Simulation summary

Compound  Symmetry  Functional  Remark  Result
Li3SbS4  I-42m  PET-OMat-S+D3(BJ) (machine-learned potential)  -  volume of the conventional unit cell (Z = 2) 332.5 Å³
TiGdO3  Pnma  r²SCAN+U  -  volume of the conventional unit cell (20 atoms) 237.2 Å³
Bi2Al3AgSe2  P-4m2  PET-OMat-S (machine-learned potential)  -  volume of the conventional unit cell 234.9 Å³; number of atoms in the cell 8
Mg5BaAs4  P-3m1  r²SCAN  -  volume of the conventional unit cell (Z = 1) 240.1 Å³
CuAgLaY  F-43m  LDA  -  volume of the conventional unit cell 360.5 Å³; number of atoms in the cell 16
Nb3TiB4  Pmm2  GGA-PBEsol  -  volume of the conventional unit cell 88.05 Å³; number of formula units Z 1
AlSc2GaN4  Pm  GGA-PBE  -  volume of the conventional unit cell 101.9 Å³; number of formula units Z 1
ordered PbS0.25Te0.75  C2/m  r²SCAN  -  volume of the conventional unit cell (16 atoms) 521.9 Å³
Ir2BeAl  Fm-3m  r²SCAN  -  volume of the conventional unit cell (Z = 4) 195.4 Å³
SnCdAg2S4  Pm  r²SCAN+rVV10  -  volume of the conventional unit cell 194.8 Å³; number of formula units Z 1
Cu2In2SeS3  C2  HSE  -  volume of the conventional unit cell 357.3 Å³; number of atoms in the cell 16
ScSe  P-3m1  LDA  -  volume of the conventional unit cell (Z = 6) 252.6 Å³
NbGaK8O8  C2/m  LDA  doubtful: it relaxed to a cell whose proportions differ from the given one's by over 8%  volume of the conventional unit cell (36 atoms) 637.7 Å³
tantalum(V) oxide (Ta2O5)  Pmmn  GGA-PBE  -  volume of the conventional unit cell 197.6 Å³; number of formula units Z 2
Ba2GeTeSe5  Cmc21  r²SCAN+rVV10  -  volume of the conventional unit cell 1079 Å³; number of formula units Z 4; volume per atom 29.98 Å³
Tm2TeO6  P42/mnm  r²SCAN  -  volume of the conventional unit cell 235.4 Å³; number of atoms in the cell 18
W2Re3Ta2  Cm  HSE  -  volume of the conventional unit cell (Z = 2) 221.2 Å³
α-carbon monoxide  -  PET-OMAD-S+D3(BJ) (machine-learned potential)  -  volume of the conventional unit cell (Z = 4) 169.4 Å³; volume per atom 21.18 Å³
Au4Ca3  R-3  r²SCAN  -  volume of the conventional unit cell (hexagonal axes, 42 atoms) 973.6 Å³
IrRu  P4/mmm  GGA-PBE  -  volume of the conventional unit cell 28.17 Å³; number of atoms in the cell 2; volume per atom 14.08 Å³
Sc4In3Pb  Im-3m  r²SCAN  -  volume of the conventional unit cell 368.0 Å³; number of atoms in the cell 16; volume per atom 23.00 Å³
CdGaCl5  I-4  r²SCAN+rVV10  -  volume of the conventional unit cell (14 atoms) 342.7 Å³
Sc3Lu5C6  P1  HSE  -  volume of the conventional unit cell 209.8 Å³; number of atoms in the cell 14
Hg2Ag7Mg3  P4/mmm  r²SCAN  -  volume of the conventional unit cell (Z = 1) 220.0 Å³
Sc4As3Se  Cmmm  GGA-PBEsol  -  volume of the conventional unit cell 316.2 Å³; number of formula units Z 2
Hg2Cd2STe3  Pmm2  GGA-PBEsol  -  volume of the conventional unit cell 254.5 Å³; number of formula units Z 1
ruthenium tetraphosphide (RuP4)  P21/c  r²SCAN+rVV10  -  volume of the conventional unit cell 312.4 Å³; number of formula units Z 4
Al5Rh  P4/mmm  rMS-RPBEl  -  volume of the conventional unit cell 93.91 Å³; number of atoms in the cell 6
Rb2TiF5  Immm  GGA-PBEsol  -  volume of the conventional unit cell (16 atoms) 295.1 Å³
boron phosphide (BP)  Fm-3m  GFN1-xTB (tight binding)  -  volume of the conventional unit cell (Z = 4) 84.43 Å³; volume per atom 10.55 Å³
RuMgSb  F-43m  r²SCAN+rVV10  -  volume of the conventional unit cell (Z = 4) 235.8 Å³
Sr2ZrTiO6  I4/m  GGA-PBE  -  volume of the conventional unit cell 263.2 Å³; number of atoms in the cell 20; volume per atom 13.16 Å³